Calculated properties

BaCa2SbAs (space group P4mm) was studied in r²SCAN and r²SCAN+rVV10 (remark: signs depend on the cell's orientation), where its ionic contribution to the clamped EO tensor element r51 equals -3.81 pm/V, its ionic contribution to the clamped EO tensor element r13 equals -2.75 pm/V and its ionic contribution to the clamped EO tensor element r33 equals 2.32 pm/V. RbLiCrO4 (space group P31c) was studied in r²SCAN (remark: signs depend on the cell's orientation), where its ionic contribution to the clamped EO tensor element r33 equals -1.15 pm/V, its ionic contribution to the clamped EO tensor element r51 equals 0.31 pm/V, its ionic contribution to the clamped EO tensor element r11 equals -0.06 pm/V and its ionic contribution to the clamped EO tensor element r13 equals 0.06 pm/V. Within r²SCAN, Na3VOS3 (space group Cmc21) (remark: signs depend on the cell's orientation) is found to have an ionic contribution to the clamped EO tensor element r51 of -0.56 pm/V, an ionic contribution to the clamped EO tensor element r42 of -0.97 pm/V, an ionic contribution to the clamped EO tensor element r13 of 0.12 pm/V, an ionic contribution to the clamped EO tensor element r33 of 0.03 pm/V and an ionic contribution to the clamped EO tensor element r23 of 0.13 pm/V. Within r²SCAN, alpha-quartz GeO2 (space group P3121) (remark: signs depend on the cell's orientation) is found to have an ionic contribution to the clamped EO tensor element r11 of -0.22 pm/V and an ionic contribution to the clamped EO tensor element r41 of 0.08 pm/V. Within r²SCAN, GaO (space group P41212) (remark: signs depend on the cell's orientation) is found to have an ionic contribution to the clamped EO tensor element r41 of -0.33 pm/V. Within r²SCAN and r²SCAN+rVV10, BaAu2SnSeS3 (space group P1) (remark: signs depend on the cell's orientation) is found to have an ionic contribution to the clamped EO tensor element r22 of 1.68 pm/V, an ionic contribution to the clamped EO tensor element r13 of -1.68 pm/V, an ionic contribution to the clamped EO tensor element r11 of 1.58 pm/V, an ionic contribution to the clamped EO tensor element r43 of -1.33 pm/V, an ionic contribution to the clamped EO tensor element r23 of 1.40 pm/V and an ionic contribution to the clamped EO tensor element r32 of -0.95 pm/V. KZn2(BO3)Cl2 (space group R32) was studied in r²SCAN (remark: signs depend on the cell's orientation), where its ionic contribution to the clamped EO tensor element r11 equals -0.09 pm/V and its ionic contribution to the clamped EO tensor element r41 equals 0.14 pm/V. LiAlAs2O7 (space group C2) was studied in r²SCAN (remark: signs depend on the cell's orientation), where its ionic contribution to the clamped EO tensor element r61 equals -2.36 pm/V, its ionic contribution to the clamped EO tensor element r63 equals 2.26 pm/V, its ionic contribution to the clamped EO tensor element r32 equals -0.44 pm/V, its ionic contribution to the clamped EO tensor element r41 equals 0.69 pm/V, its ionic contribution to the clamped EO tensor element r12 equals -0.14 pm/V and its ionic contribution to the clamped EO tensor element r43 equals 0.27 pm/V. barium tetragermanate (space group P321) was studied in r²SCAN (remark: signs depend on the cell's orientation), where its ionic contribution to the clamped EO tensor element r11 equals 0.30 pm/V and its ionic contribution to the clamped EO tensor element r41 equals 0.29 pm/V. Within r²SCAN and r²SCAN+rVV10, HgAsP (space group R3m) (remark: signs depend on the cell's orientation) is found to have an ionic contribution to the clamped EO tensor element r33 of 0.21 pm/V, an ionic contribution to the clamped EO tensor element r22 of -0.25 pm/V, an ionic contribution to the clamped EO tensor element r51 of 0.26 pm/V and an ionic contribution to the clamped EO tensor element r13 of -0.06 pm/V. Within r²SCAN, anhydrite III (calcium sulfate) (space group P6222) (remark: signs depend on the cell's orientation) is found to have an ionic contribution to the clamped EO tensor element r41 of 0.14 pm/V. BaAg2SnSe3S (space group P1) was studied in r²SCAN and r²SCAN+rVV10 (remark: signs depend on the cell's orientation), where its ionic contribution to the clamped EO tensor element r43 equals 3.18 pm/V, its ionic contribution to the clamped EO tensor element r11 equals -2.37 pm/V, its ionic contribution to the clamped EO tensor element r53 equals 3.06 pm/V, its ionic contribution to the clamped EO tensor element r22 equals -1.65 pm/V, its ionic contribution to the clamped EO tensor element r32 equals 1.09 pm/V and its ionic contribution to the clamped EO tensor element r23 equals -1.61 pm/V. CuCd2GaTe4 (space group I-42m) was studied in r²SCAN and r²SCAN+rVV10 (remark: signs depend on the cell's orientation), where its ionic contribution to the clamped EO tensor element r41 equals -0.62 pm/V and its ionic contribution to the clamped EO tensor element r63 equals -0.18 pm/V. Within r²SCAN, CaCu2SiSe4 (space group I-42m) (remark: signs depend on the cell's orientation) is found to have an ionic contribution to the clamped EO tensor element r41 of 1.21 pm/V and an ionic contribution to the clamped EO tensor element r63 of -0.09 pm/V. Mg4Se3S (space group Pmn21) was studied in r²SCAN and r²SCAN+rVV10 (remark: signs depend on the cell's orientation), where its ionic contribution to the clamped EO tensor element r33 equals -1.41 pm/V, its ionic contribution to the clamped EO tensor element r13 equals 0.49 pm/V, its ionic contribution to the clamped EO tensor element r23 equals 0.49 pm/V, its ionic contribution to the clamped EO tensor element r42 equals 0.42 pm/V and its ionic contribution to the clamped EO tensor element r51 equals 0.41 pm/V. MgZrIrAl (space group F-43m) was studied in r²SCAN (remark: signs depend on the cell's orientation), where its ionic contribution to the clamped EO tensor element r41 equals -0.52 pm/V. Bi4V2O11 (space group Cm) was studied in r²SCAN (remark: signs depend on the cell's orientation), where its ionic contribution to the clamped EO tensor element r11 equals -8.59 pm/V, its ionic contribution to the clamped EO tensor element r62 equals -6.37 pm/V, its ionic contribution to the clamped EO tensor element r33 equals 5.77 pm/V, its ionic contribution to the clamped EO tensor element r21 equals -5.28 pm/V, its ionic contribution to the clamped EO tensor element r42 equals 4.68 pm/V and its ionic contribution to the clamped EO tensor element r31 equals -2.42 pm/V. Within r²SCAN, cadmium germanium nitride (space group I-42d) (remark: signs depend on the cell's orientation) is found to have an ionic contribution to the clamped EO tensor element r41 of 0.51 pm/V and an ionic contribution to the clamped EO tensor element r63 of 0.18 pm/V. Within r²SCAN, Lu15ScO24 (space group C2) (remark: signs depend on the cell's orientation) is found to have an ionic contribution to the clamped EO tensor element r43 of -0.19 pm/V, an ionic contribution to the clamped EO tensor element r32 of -0.18 pm/V, an ionic contribution to the clamped EO tensor element r22 of 0.07 pm/V, an ionic contribution to the clamped EO tensor element r61 of 0.06 pm/V, an ionic contribution to the clamped EO tensor element r41 of -0.07 pm/V and an ionic contribution to the clamped EO tensor element r63 of -0.04 pm/V. ordered Ba0.5Sr0.5Te0.5S0.5 (space group R3m) was studied in r²SCAN and r²SCAN+rVV10 (remark: signs depend on the cell's orientation), where its ionic contribution to the clamped EO tensor element r51 equals 0.28 pm/V, its ionic contribution to the clamped EO tensor element r13 equals 0.23 pm/V, its ionic contribution to the clamped EO tensor element r22 equals 0.04 pm/V and its ionic contribution to the clamped EO tensor element r33 equals 0.52 pm/V. Ca4P2Te (space group I-42d) was studied in r²SCAN and r²SCAN+rVV10 (remark: signs depend on the cell's orientation), where its ionic contribution to the clamped EO tensor element r41 equals -0.97 pm/V and its ionic contribution to the clamped EO tensor element r63 equals -0.80 pm/V. Within r²SCAN and r²SCAN+rVV10, chalcopyrite copper aluminum ditelluride (remark: signs depend on the cell's orientation) is found to have an ionic contribution to the clamped EO tensor element r41 of -0.31 pm/V and an ionic contribution to the clamped EO tensor element r63 of -0.21 pm/V. BaB2S4 (space group Cc) was studied in r²SCAN (remark: signs depend on the cell's orientation), where its ionic contribution to the clamped EO tensor element r21 equals 0.80 pm/V, its ionic contribution to the clamped EO tensor element r62 equals 0.68 pm/V, its ionic contribution to the clamped EO tensor element r13 equals 0.78 pm/V, its ionic contribution to the clamped EO tensor element r11 equals -1.03 pm/V, its ionic contribution to the clamped EO tensor element r51 equals 0.66 pm/V and its ionic contribution to the clamped EO tensor element r53 equals -0.44 pm/V. AgMg2GaS4 (space group I-42m) was studied in r²SCAN (remark: signs depend on the cell's orientation), where its ionic contribution to the clamped EO tensor element r63 equals 0.63 pm/V and its ionic contribution to the clamped EO tensor element r41 equals 0.22 pm/V. Zn3Ti2O7 (space group Cmc21) was studied in r²SCAN (remark: signs depend on the cell's orientation), where its ionic contribution to the clamped EO tensor element r33 equals 36.6 pm/V, its ionic contribution to the clamped EO tensor element r42 equals 20.1 pm/V, its ionic contribution to the clamped EO tensor element r23 equals 19.1 pm/V, its ionic contribution to the clamped EO tensor element r13 equals 10.5 pm/V and its ionic contribution to the clamped EO tensor element r51 equals 6.04 pm/V.